Calculated properties

Compound  Space group  Theory  Formation energy [eV atom⁻¹]
Ni2Ir2Ru3  R-3m  DFT (r2SCAN)  0.12